Calculated properties

When RbPoO3 [Pm-3m] is calculated with r2SCAN meta-GGA, the energy released on O2 uptake is 0.01 eV per molecule and the first-step O2 uptake by mass is 14.0 %.